{"formula": "orthorhombic ZnHg4STe4", "sg": "Imm2", "xc": "DFT (r2SCAN)", "unit-cell volume [Å³]": 638.4, "number of formula units Z": 2}
{"formula": "orthorhombic BaPaRhIr", "sg": "Pmmn", "xc": "DFT (r2SCAN)", "unit-cell volume [Å³]": 212.2, "number of formula units Z": 2}
{"formula": "tetragonal PbZnZr2O6", "sg": "P4/mmm", "xc": "MACE-MPA-0 (machine-learned potential)", "unit-cell volume [Å³]": 145.0, "number of formula units Z": 1}
{"formula": "trigonal VSiC2", "sg": "P3m1", "xc": "LAK", "unit-cell volume [Å³]": 132.7, "number of atoms in the cell": 12}